According to DFT-HSE06, Cd2Zn3O5 (Cm) (+2.4% uniaxial strain along [100]) has a lowest zone-center optical phonon frequency (negative if imaginary) of 66.20 cm-1. According to r²SCAN+rVV10, monoclinic GeClBr (#12) has a lowest zone-center optical phonon frequency (negative if imaginary) of 46.43 cm-1. At the optB88-vdW level, trigonal Sr2SeH2 (#164) shows a lowest zone-center optical phonon frequency (negative if imaginary) of 97.34 cm-1. According to DFT-PBEsol, orthorhombic GaInPSb (#25) (at the lattice parameters of InGaAsSb) has a lowest zone-center optical phonon frequency (negative if imaginary) of 35.69 cm-1. According to DFT-PBEsol, MgTiRu2 (P4/mmm) has a lowest zone-center optical phonon frequency (negative if imaginary) of 140.0 cm-1, a ρph(300 K) in the ab plane of 14.63 μΩ cm, a phonon-limited electrical resistivity ρc at 300 K of 18.85 μΩ cm, a λ of 0.518 and an electron MFP at 300 K of 5.322 nm. At the SG4 level, tetragonal ordered ScAl0.5Ga0.5 (#123) shows a lowest zone-center optical phonon frequency (negative if imaginary) of 36.53 cm-1. According to DFT-PBEsol, antiperovskite InLa3O has a lowest zone-center optical phonon frequency (negative if imaginary) of 88.27 cm-1. At the DFT-PBEsol level, HfTi3Ga2N2 (P3m1) shows a lowest zone-center optical phonon frequency (negative if imaginary) of 81.37 cm-1, a ρph(300 K) in the ab plane of 21.73 μΩ cm, a phonon-limited electrical resistivity ρc at 300 K of 44.54 μΩ cm, a λ of 0.285 and an electron MFP at 300 K of 7.836 nm. According to DFT-HSE06, LaCu2InO4 (P-3m1) (+1.5% biaxial strain in the (0001) plane) has a lowest zone-center optical phonon frequency (negative if imaginary) of 32.50 cm-1. At the PET-OMat-S (machine-learned potential) level, monoclinic SnPbBa2Se3S (#6) shows a lowest zone-center optical phonon frequency (negative if imaginary) of 27.38 cm-1. According to DFT-HSE06, cubic GaCo4Y (#216) (uniaxial strain ∥ [001]: -1%) has a lowest zone-center optical phonon frequency (negative if imaginary) of 107.0 cm-1. At the DFT-PBEsol level, tetragonal WHg2MgN4 (#121) shows a lowest zone-center optical phonon frequency (negative if imaginary) of 48.68 cm-1. At the DFT-r2SCAN level, tetragonal ZnHg2Cd2S5 (#119) (-1.5% equibiaxial strain in (001)) shows a lowest zone-center optical phonon frequency (negative if imaginary) of 22.50 cm-1. According to DFT-r2SCAN, Ag2HgGeS2Te2 (C2) (-4.5% uniaxial strain along [010], other dimensions held) has a lowest zone-center optical phonon frequency (negative if imaginary) of 23.39 cm-1. At the DFT-HSE06 level, WAu5 (Cmmm) shows a lowest zone-center optical phonon frequency (negative if imaginary) of 58.13 cm-1. At the PET-MAD-S 1.6 (machine-learned potential) level, monoclinic La2NTeF (#12) shows a lowest zone-center optical phonon frequency (negative if imaginary) of 53.26 cm-1.